Simulation summary

r2SCAN+rVV10 gives C12H20Si2 (C222_1) a CBM effective mass of 2.90 m_0.
DFT (r2SCAN) predicts that O6Sr2TiZr (P4/mmm) (same cell size and shape as Ca2ZrTiO6) (remark: doubtful) has a CBM effective mass of 0.70 m_0.
DFT (r2SCAN) predicts that phase II caesium nitrate has a CBM effective mass of 9.90 m_0.
mTASK gives Cd6S2SeTe3 (Cm) (biaxially strained by +1% in the (001) plane) a CBM effective mass of 0.17 m_0.
r2SCAN+rVV10 predicts that Dy2HoRb3S6 (C2/m) has a CBM effective mass of 0.53 m_0.
r2SCAN+U gives MoNa3O6Y2 (C2/m) a CBM effective mass of 1.50 m_0.
r2SCAN+rVV10 gives Cd5SeS4 (R3m) a CBM effective mass of 0.15 m_0.
vdW-DF predicts that HI2Lu (P6_3/mmc) has a CBM effective mass of 0.73 m_0.
r2SCAN+D3(BJ) gives C10H7Sb3 (P-1) (remark: doubtful) a CBM effective mass of 0.72 m_0.
DFT (r2SCAN) predicts that Nd2HfS5 (Pnma) has a CBM effective mass of 0.63 m_0.
DFT (r2SCAN) gives wurtz-stannite Ag2CdGeS4 a CBM effective mass of 0.18 m_0.
DFT (r2SCAN) predicts that AlAsBN (R3m) has a CBM effective mass of 0.35 m_0.
r2SCAN+rVV10 gives S5Sb2Tl4 (Cm) a CBM effective mass of 0.58 m_0.
r2SCAN+rVV10 gives Ca2Cl5Cs (Immm) a CBM effective mass of 0.78 m_0.
r2SCAN+rVV10 gives C6H10Br2HgN2S4 (P-1) a CBM effective mass of 5.10 m_0.
DFT (PBEsol) predicts that AgAuGeO2 (C2/c) (remark: doubtful) has a CBM effective mass of 0.55 m_0.
r2SCAN+U gives nickel(II) niobate (P1) a CBM effective mass of 2.10 m_0.
DFT (r2SCAN) predicts that FNpO4P (P2_1/c) has a CBM effective mass of 14.00 m_0.
DFT (r2SCAN) gives RbKGa3 (I4/mmm) a CBM effective mass of 0.23 m_0.
DFT (r2SCAN) predicts that barium yttrium oxide (Pnma) has a CBM effective mass of 0.67 m_0.
r2SCAN+U gives FeIn2O6Sc (R3) a CBM effective mass of 12.00 m_0.
r2SCAN+rVV10 predicts that As2Au2K3Na (Pm) has a CBM effective mass of 0.29 m_0.
DFT (r2SCAN) predicts that AgCuIn10S16 (P-4m2) has a CBM effective mass of 0.14 m_0.
DFT (r2SCAN) gives Ba2BiO6Sc (Fm-3m) a CBM effective mass of 0.56 m_0.
DFT (r2SCAN) gives Cs2H5In (P4/mmm) (under uniaxial strain of +1% in the [110] direction) a CBM effective mass of 0.42 m_0.
SG4 gives Ge2O5Sc2 (P-3m1) a CBM effective mass of 0.56 m_0.
r2SCAN+rVV10 gives zirconium(II) iodide (P-1) a CBM effective mass of 4.10 m_0.
r2SCAN+rVV10 predicts that Cl6ScSrTl (P-31c) has a CBM effective mass of 3.50 m_0.
r2SCAN+rVV10 gives Pb2S8Zr3 (C2/m) a CBM effective mass of 0.64 m_0.
MS2 gives orthorhombic germanium(II) sulfide (Pnma) ([100]–[010] shear strain: +3.6%) (remark: doubtful) a CBM effective mass of 0.40 m_0.
r2SCAN+rVV10 predicts that C2H5ClN6PbS (P21/c) has a CBM effective mass of 3.50 m_0.
r2SCAN+rVV10 predicts that C12H12CoN2O6V2 (P-1) has a CBM effective mass of 19.00 m_0.